Computed values

CdAu2F8 (C2/m) / HSE06+BSE / E$_{b}$^exc of the direct-exciton ground state: 3.417 eV
CsK2PO4 (I-42m), at 5 GPa / HSE06+BSE / E$_{b}$^exc of the direct-exciton ground state: 1.018 eV / n(589 nm) with excitonic effects: 1.688
PbB2ZrO6 (R-3), at 4 GPa / HSE06+BSE / E$_{b}$^exc of the direct-exciton ground state: 0.638 eV / energy of the first bright exciton: 4.958 eV / n(589 nm) with excitonic effects: 2.151
Ca$_{2}$ScNbO$_{6}$ (Fm$\bar{3}$m) / HSE06+BSE / E$_{b}$^exc of the direct-exciton ground state: 0.485 eV / n(589 nm) with excitonic effects: 2.275
La$_{2}$MoO$_{6}$ (I$\bar{4}$2m) / G0W0+BSE (remark: doubtful) / E$_{b}$^exc of the direct-exciton ground state: 1.323 eV / n(589 nm) with excitonic effects: 2.023
RbSbF$_{6}$ (R$\bar{3}$) / G0W0+BSE / E$_{b}$^exc of the direct-exciton ground state: 4.693 eV / energy of the first bright exciton: 7.185 eV / n(589 nm) with excitonic effects: 1.290
BaSrMoWO8 (I-4m2) / HSE06+BSE / E$_{b}$^exc of the direct-exciton ground state: 2.248 eV / energy of the first bright exciton: 3.650 eV / n(589 nm) with excitonic effects: 1.848
Fr$_{2}$AsOF$_{5}$ (I4mm) / HSE06+BSE / E$_{b}$^exc of the direct-exciton ground state: 2.843 eV / energy of the first bright exciton: 2.391 eV
C$_{4}$H$_{11}$NO$_{2}$Te (Pmn2$_{1}$) / HSE06+BSE / E$_{b}$^exc of the direct-exciton ground state: 1.334 eV / energy of the first bright exciton: 3.127 eV / n(589 nm) with excitonic effects: 1.861
NaScAs2O7 (C2) / HSE06+BSE / E$_{b}$^exc of the direct-exciton ground state: 1.043 eV / energy of the first bright exciton: 4.877 eV / n(589 nm) with excitonic effects: 1.881
ordered Cs$_{0.5}$K$_{0.5}$AgO$_{2}$ (C2), -3% biaxial strain in the (001) plane, other dimensions held / HSE06+BSE / E$_{b}$^exc of the direct-exciton ground state: 1.981 eV / energy of the first bright exciton: 1.777 eV
LiCa$_{2}$AgBr$_{6}$ (R3) / HSE06+BSE / E$_{b}$^exc of the direct-exciton ground state: 0.854 eV / energy of the first bright exciton: 3.764 eV / n(589 nm) with excitonic effects: 2.009